r²SCAN gives Ag2CoCr2S6 (C2/m) an electron occupation of the 4d subshell per silver atom of 9.8, a normalized first moment of the occupied Ag 4d projected density of states about EF of -3.74 eV, an electron occupation of the 3d subshell per cobalt atom of 7.6, a normalized first moment of the occupied Co 3d projected density of states about EF of -1.80 eV, an electron occupation of the 3d subshell per chromium atom of 4.7 and a normalized first moment of the occupied Cr 3d projected density of states about EF of -2.52 eV.

r²SCAN gives tetragonal Mn13Si3 (P4mm) an electron occupation of the 3d subshell per manganese atom of 5.8, a normalized first moment of the occupied Mn 3d projected density of states about EF of -2.76 eV, an electron occupation of the 3p subshell per silicon atom of 3.4 and a normalized first moment of the occupied Si 3p projected density of states about EF of -4.32 eV.

r²SCAN gives tetragonal Al3Ni12Sb (P4/mmm) an electron occupation of the 5p subshell per antimony atom of 3.5 and a normalized first moment of the occupied Sb 5p projected density of states about EF of -5.52 eV.

r²SCAN gives orthorhombic SnTi2Zn2O7 (Cmcm) an electron occupation of the 3d subshell per zinc atom of 9.9, a band center ε_3d − E_VBM of occupied Zn states of -5.27 eV, an electron occupation of the 3d subshell per titanium atom of 2.1, a band center ε_3d − E_VBM of occupied Ti states of -3.82 eV, an electron occupation of the 5s subshell per tin atom of 1.7 and a band center ε_5s − E_VBM of occupied Sn states of -3.76 eV.

r²SCAN predicts that tetragonal IrVTi2 (P42/mmc) has an electron occupation of the 3d subshell per titanium atom of 3.0, a normalized first moment of the occupied Ti 3d projected density of states about EF of -1.66 eV, an electron occupation of the 3d subshell per vanadium atom of 3.9, a normalized first moment of the occupied V 3d projected density of states about EF of -1.48 eV, an electron occupation of the 5d subshell per iridium atom of 7.9 and a normalized first moment of the occupied Ir 5d projected density of states about EF of -3.42 eV.

r²SCAN predicts that monoclinic Cu2Ni4Ca3 (C2/m) has an electron occupation of the 3d subshell per nickel atom of 9.1, a normalized first moment of the occupied Ni 3d projected density of states about EF of -1.54 eV, an electron occupation of the 3d subshell per copper atom of 9.8 and a normalized first moment of the occupied Cu 3d projected density of states about EF of -3.06 eV.

r2SCAN+rVV10 predicts that orthorhombic ScSr2Sb2 (Ibam) has an electron occupation of the 3d subshell per scandium atom of 1.9, a band center ε_3d − E_VBM of occupied Sc states of -1.66 eV, an electron occupation of the 5s subshell per antimony atom of 1.7, a band center ε_5s − E_VBM of occupied Sb states of -9.39 eV, an electron occupation of the 5p subshell per antimony atom of 4.6 and a band center ε_5p − E_VBM of occupied Sb states of -2.50 eV.

r²SCAN predicts that orthorhombic Ga3Au2La3 (Cmcm) has an electron occupation of the 5d subshell per lanthanum atom of 2.1, a normalized first moment of the occupied La 5d projected density of states about EF of -2.15 eV, an electron occupation of the 4f subshell per lanthanum atom of 0.2, a normalized first moment of the occupied La 4f projected density of states about EF of -1.52 eV, an electron occupation of the 5d subshell per gold atom of 9.5 and a normalized first moment of the occupied Au 5d projected density of states about EF of -4.91 eV.

r²SCAN predicts that tetragonal PtSrN (P42/mmc) has an electron occupation of the 5d subshell per platinum atom of 8.6, a normalized first moment of the occupied Pt 5d projected density of states about EF of -3.84 eV, an electron occupation of the 2p subshell per nitrogen atom of 4.4 and a normalized first moment of the occupied N 2p projected density of states about EF of -4.65 eV.

r2SCAN+rVV10 predicts that tetragonal Pb2Rb3Br2Cl5 (I4/mmm) has an electron occupation of the 4p subshell per rubidium atom of 6.0, a band center ε_4p − E_VBM of occupied Rb states of -10.74 eV, an electron occupation of the 6s subshell per lead atom of 1.9, a band center ε_6s − E_VBM of occupied Pb states of -6.64 eV, an electron occupation of the 6p subshell per lead atom of 1.4 and an electron occupation of the 4p subshell per bromine atom of 5.6.

r²SCAN predicts that orthorhombic In13Ir4Ba2 (Cmc21) has an electron occupation of the 5p subshell per barium atom of 5.9, a normalized first moment of the occupied Ba 5p projected density of states about EF of -13.86 eV, an electron occupation of the 5d subshell per iridium atom of 8.2, a normalized first moment of the occupied Ir 5d projected density of states about EF of -2.56 eV, an electron occupation of the 5s subshell per indium atom of 1.1 and a normalized first moment of the occupied In 5s projected density of states about EF of -5.71 eV.

r2SCAN+rVV10 gives Pa2O3Br4 (C2/m) an electron occupation of the 4p subshell per bromine atom of 5.2 and a band center ε_4p − E_VBM of occupied Br states of -1.63 eV.

r²SCAN predicts that trigonal ZnGeTeO6 (P-31c) has an electron occupation of the 5s subshell per tellurium atom of 0.7, a band center ε_5s − E_VBM of occupied Te states of -9.57 eV, an electron occupation of the 5p subshell per tellurium atom of 1.2, a band center ε_5p − E_VBM of occupied Te states of -5.26 eV, an electron occupation of the 2p subshell per oxygen atom of 5.0 and a band center ε_2p − E_VBM of occupied O states of -2.55 eV.

r2SCAN+U+rVV10 gives NaCo2(SO3)2(OH)·H2O (P-1) an electron occupation of the 2p subshell per oxygen atom of 5.0 and a band center ε_2p − E_VBM of occupied O states of -4.18 eV.

r²SCAN gives RbNdP4O12 (C2/c) an electron occupation of the 2p subshell per oxygen atom of 5.0 and a band center ε_2p − E_VBM of occupied O states of -2.77 eV.

r²SCAN gives ScIr4ZnGa2 (P4/mmm) an electron occupation of the 3d subshell per scandium atom of 1.9, a normalized first moment of the occupied Sc 3d projected density of states about EF of -3.24 eV, an electron occupation of the 5d subshell per iridium atom of 8.2, a normalized first moment of the occupied Ir 5d projected density of states about EF of -2.99 eV, an electron occupation of the 3d subshell per zinc atom of 9.9 and a normalized first moment of the occupied Zn 3d projected density of states about EF of -7.32 eV.

r²SCAN gives cubic Al4LaBa (F-43m) an electron occupation of the 5p subshell per barium atom of 5.8, a normalized first moment of the occupied Ba 5p projected density of states about EF of -13.54 eV, an electron occupation of the 5d subshell per lanthanum atom of 2.5, a normalized first moment of the occupied La 5d projected density of states about EF of -2.05 eV, an electron occupation of the 4f subshell per lanthanum atom of 0.2 and a normalized first moment of the occupied La 4f projected density of states about EF of -1.27 eV.

r²SCAN gives GaF3 (Pnma) an electron occupation of the 4s subshell per gallium atom of 0.4, a band center ε_4s − E_VBM of occupied Ga states of -5.19 eV, an electron occupation of the 4p subshell per gallium atom of 0.6, a band center ε_4p − E_VBM of occupied Ga states of -2.93 eV, an electron occupation of the 2p subshell per fluorine atom of 5.6 and a band center ε_2p − E_VBM of occupied F states of -1.37 eV.

r²SCAN predicts that NbNi4In (Cmcm) has an electron occupation of the 4d subshell per niobium atom of 4.3, a normalized first moment of the occupied Nb 4d projected density of states about EF of -3.48 eV, an electron occupation of the 3d subshell per nickel atom of 8.8, a normalized first moment of the occupied Ni 3d projected density of states about EF of -2.32 eV, an electron occupation of the 5s subshell per indium atom of 1.2 and a normalized first moment of the occupied In 5s projected density of states about EF of -5.95 eV.

r²SCAN predicts that tetragonal Ir4FeY2Si3 (P-4m2) has an electron occupation of the 4d subshell per yttrium atom of 2.1, a normalized first moment of the occupied Y 4d projected density of states about EF of -2.95 eV, an electron occupation of the 3d subshell per iron atom of 6.6, a normalized first moment of the occupied Fe 3d projected density of states about EF of -3.34 eV, an electron occupation of the 5d subshell per iridium atom of 8.1 and a normalized first moment of the occupied Ir 5d projected density of states about EF of -3.52 eV.

r²SCAN predicts that Rb5P3O10 (C2/c) has an electron occupation of the 4p subshell per rubidium atom of 6.0, a band center ε_4p − E_VBM of occupied Rb states of -8.97 eV, an electron occupation of the 3p subshell per phosphorus atom of 1.1, a band center ε_3p − E_VBM of occupied P states of -4.86 eV, an electron occupation of the 2p subshell per oxygen atom of 5.1 and a band center ε_2p − E_VBM of occupied O states of -2.45 eV.

r²SCAN gives tetragonal Ru4LaGe6 (I-42m) an electron occupation of the 4s subshell per germanium atom of 1.4, a normalized first moment of the occupied Ge 4s projected density of states about EF of -8.44 eV, an electron occupation of the 4p subshell per germanium atom of 2.5 and a normalized first moment of the occupied Ge 4p projected density of states about EF of -3.00 eV.

r²SCAN predicts that orthorhombic MoYSi (Pnma) has an electron occupation of the 4d subshell per yttrium atom of 2.2, a normalized first moment of the occupied Y 4d projected density of states about EF of -1.87 eV, an electron occupation of the 4d subshell per molybdenum atom of 5.3, a normalized first moment of the occupied Mo 4d projected density of states about EF of -1.97 eV, an electron occupation of the 3p subshell per silicon atom of 3.0 and a normalized first moment of the occupied Si 3p projected density of states about EF of -2.56 eV.

r²SCAN predicts that orthorhombic Ga2Ca3Si (Pnma) has an electron occupation of the 4s subshell per gallium atom of 1.5, a normalized first moment of the occupied Ga 4s projected density of states about EF of -5.89 eV, an electron occupation of the 4p subshell per gallium atom of 3.0, a normalized first moment of the occupied Ga 4p projected density of states about EF of -1.70 eV, an electron occupation of the 3p subshell per silicon atom of 3.4 and a normalized first moment of the occupied Si 3p projected density of states about EF of -2.92 eV.